First-principles data

We ran r2SCAN on ScGaO3 (space group Cm) and found that its volume of the unit cell (20 atoms) is 224.7 Å³. We ran HSE06 on CuMg4V2O10 (space group P1) and found that its volume of the conventional unit cell is 369.6 Å³ and its number of formula units Z is 2.